DFT (r2SCAN) run on Sr₂MgZn₄Si₃ in P4̄m2 finished: energy above hull (E_hull) = 44 meV per atom, E_coh per atom = 2.85 eV per atom, Fermi-level density of states = 0.25 per eV per atom, unrenormalised electronic heat capacity coefficient = 5.8 mJ/(mol K²), crystal density = 4.59 g/cm3
DFT (r2SCAN) run on V2CoAl in I4/mmm finished: energy above hull (E_hull) = 55 meV per atom, E_coh per atom = 4.72 eV per atom, Fermi-level density of states = 0.63 per eV per atom, unrenormalised electronic heat capacity coefficient = 5.96 mJ/(mol K²), crystal density = 6.18 g/cm3
DFT-PBEsol run on SrLaCu4Si4 in Cmmm finished: average linear CTE at 300 K = 12.00 10⁻⁶/K, heat-capacity-weighted average of the mode Grüneisen parameters at 300 K = 1.666, C_P(T = 300 K) = 235.4 J/(mol K), entropy S at T = 298.15 K = 301.7 J/(mol K)
PBEsol+DMFT run on PtNiAgAl₃ in P4mm finished: γ = 4.134 mJ/(mol K²)
DFT (r2SCAN) run on Sr₂Pd₄Zn₃Al in P4̄m2 finished: energy above hull (E_hull) = 31 meV per atom, E_coh per atom = 3.43 eV per atom, Fermi-level density of states = 0.41 per eV per atom, unrenormalised electronic heat capacity coefficient = 9.7 mJ/(mol K²), crystal density = 6.96 g/cm3
PET-OMat, harmonic, on a structure that the potential relaxed and DFT didn't run on NiV₂O₅ in C2/c finished: upper-to-lower edge frequency ratio of the lowest phonon band gap (machine-learning potential, 1 if no gap) = 1.05, vibrational zero-point energy calculated with a machine learning force field = 70.2 meV per atom, vibrational entropy at 298 K from a machine-learning potential = 134.4 J/(mol K)
DFT (r2SCAN) run on PaRuGa2 in P21/m finished: energy above hull (E_hull) = 4 meV per atom, E_coh per atom = 5.16 eV per atom, Fermi-level density of states = 0.67 per eV per atom, unrenormalised electronic heat capacity coefficient = 6.32 mJ/(mol K²), crystal density = 10.81 g/cm3, formation energy with SOC = -0.576 eV per atom
DFT (r2SCAN) run on Ni₂PdPt₈ in C2/m finished: energy above hull (E_hull) = 10 meV per atom, E_coh per atom = 5.42 eV per atom, Fermi-level density of states = 0.96 per eV per atom, unrenormalised electronic heat capacity coefficient = 24.9 mJ/(mol K²), crystal density = 18.5 g/cm3, formation energy with SOC = -0.067 eV per atom
DFT (r2SCAN) run on MgNi2-type TaCo₂ finished: energy above hull (E_hull) = 43 meV per atom, E_coh per atom = 5.90 eV per atom, Fermi-level density of states = 1.24 per eV per atom, unrenormalised electronic heat capacity coefficient = 8.73 mJ/(mol K²), crystal density = 12.86 g/cm3, formation energy with SOC = -0.099 eV per atom; vs expt.: TaCo2 (α, MgZn2 type, P63/mmc): density 12.73 g/cm³ (X-ray density, X-ray diffraction)
PBEsol+DMFT run on Ca₂RuNiGe₂ in P4̄m2 finished: γ = 9.384 mJ/(mol K²)
PBEsol+DMFT run on Hf₂NbSe₂Te₄ in P3m1 finished: γ = 10.674 mJ/(mol K²)
DFT (r2SCAN) run on Sr₂PtAl₃ in P6₃/mmc finished: energy above hull (E_hull) = 67 meV per atom, E_coh per atom = 3.95 eV per atom, Fermi-level density of states = 0.30 per eV per atom, unrenormalised electronic heat capacity coefficient = 4.26 mJ/(mol K²), crystal density = 5.66 g/cm3, formation energy with SOC = -0.607 eV per atom
r2SCAN+rVV10 run on CaBi₂S₄ in Pnma finished: C_V at 50 K = 56.7 J/(mol K), C_V at 100 K = 113.4 J/(mol K), C_V at 200 K = 154.0 J/(mol K), C_V at 298 K = 164.5 J/(mol K), C_V at 600 K = 172.2 J/(mol K), C_V at 1000 K = 173.6 J/(mol K)
PBEsol+DMFT run on TiPt₂Se₄Te₂ in P3̄m1 finished: γ = 11.448 mJ/(mol K²)
r2SCAN+rVV10 run on non-crystalline Si0.83La0.17OxNy (N/(N+O) = 0.47) (remark: a learned potential made the glass) finished: vibrational entropy (300 K) = 1.68 k_B per atom, zero-point energy per atom = 99.7 meV per atom
DFT (r2SCAN) run on Ca₂NCl in R3̄m finished: S_vib at 50 K = 4.8 J/(mol K), S_vib at 100 K = 24.8 J/(mol K), S_vib at 200 K = 68.0 J/(mol K), S_vib at 298 K = 101.2 J/(mol K), S_vib at 600 K = 166.4 J/(mol K), S_vib at 1000 K = 216.4 J/(mol K)